## AlIr7 (space group I4/mmm), using the Ni7Al cell parameters
PBEsol results
mean distance to the nearest neighbour: 2.457 Å
mean distance from the Ir site to its 12 nearest neighbours: 2.469 Å

## Ir4CaB4 (space group P42/nmc)
r2SCAN results
field gradient Vzz (Ca): -3.10 ×10²¹ V/m²
field gradient's asymmetry (Ca): 0.00
quadrupole coupling size (Ca): 3.06 MHz
highest NQR line (Ca): 0.655 MHz
field gradient Vzz (B): 0.52 ×10²¹ V/m²

## Ge5Te6 (space group C2/m)
r²SCAN+rVV10 results
elastic constant (C44): 20.8 GPa
elastic constant (C55): 23.3 GPa
elastic constant (C66): 17.5 GPa
elastic constant (C15): -10.5 GPa
elastic constant (C25): 1.8 GPa
elastic constant (C35): -5.5 GPa

## cubic Ca3AsN
r²SCAN with spin–orbit coupling results
remark: The undoped crystal's own electrons and holes change the coefficient by 10 μV/K or more up to 10¹⁸ per cm³ at 900 K, and the second set's often at heavier doping and lower temperature too. Those values hang on the gap, and on giving electrons and holes the same relaxation time. r2SCAN usually makes a gap too narrow. HSE06 gives these bands a gap of 1.44 eV
undoped Seebeck coefficient with scattering by density of states (600 K): 26 μV/K
undoped Seebeck coefficient with scattering by density of states (900 K): -46 μV/K

## Ag3NiLa4 (space group Pmm2)
r2SCAN results
nearest neighbours (La–Ni): 2.89 Å
nearest neighbours (Ni–Ag): 2.93 Å
nearest neighbours (Ag–Ag): 2.95 Å
nearest neighbours (La–Ag): 3.09 Å

## PdRh2Mg3YGd2 (space group Amm2)
r2SCAN results
field gradient Vzz (Rh): 6.59 ×10²¹ V/m²
field gradient's asymmetry (Rh): 0.25
field gradient Vzz (Pd): 2.51 ×10²¹ V/m²
field gradient's asymmetry (Pd): 0.53
quadrupole coupling size (Pd): 40.0 MHz
highest NQR line (Pd): 11.4 MHz

## nickel monoxide (space group Pm-3m)
LDA results
remark: not the ground state
density of states within about 0.2 eV of the Fermi level: 1.110 states/eV per atom
mean Fermi velocity: 2.068 10⁵ m/s
spin polarisation near the Fermi level: -59.22 %
largest spin moment on one atom: 1.359 μB
experimental value: NiO (Fm-3m): ordered moment 1.8 μB (for Ni, antiferromagnetic)

## zirconium(IV) fluoride (space group P21/c), Cl-for-F substitution, atomic position 4e: 0.14, 0.66, 0.52
HSE06 results
remark: further charges may be stable
transition level above valence band (+4/+2): 0.82 eV
transition level below conduction band (+4/+2): 7.02 eV
transition level above valence band (+2/0): 2.29 eV
transition level below conduction band (+2/0): 5.55 eV

## AgBa3F7 (space group Cmcm)
r²SCAN shifted to the HSE06 gap results
refractive index at long wavelengths: 1.58
electronic permittivity: 2.50
refractive index at 589 nm: 1.59
birefringence at long wavelengths: 0.018
birefringence at 589 nm: 0.019
Abbe number: 72

## GaHfNi2 (space group P63/mmc)
r2SCAN results
states at the Fermi level: 0.56 per eV per atom

## antiperovskite TlSc3C, hole carriers
r²SCAN with spin–orbit coupling results
remark: The undoped crystal's own electrons and holes change the coefficient by 10 μV/K or more up to 10²⁰ per cm³ at 300 K, up to 10²⁰ at 600 K and up to 10²¹ at 900 K, and the second set's often at heavier doping and lower temperature too. Those values, of which some even have their sign reversed, hang on the overlap, and on giving electrons and holes the same relaxation time. r2SCAN can close a real gap. HSE06 gives these bands no gap
Seebeck coefficient at 600 K (doping 1e+18 per cm³): -1 μV/K
Seebeck coefficient at 600 K (doping 1e+19 per cm³): 4 μV/K
Seebeck coefficient at 600 K (doping 1e+20 per cm³): 47 μV/K
Seebeck coefficient at 600 K (doping 1e+21 per cm³): 103 μV/K

## (10-14) As2Se2S surface (space group R-3m), outermost layer As, subsurface Se, from the bulk band edges
HSE06 results
surface electron affinity: 4.32 eV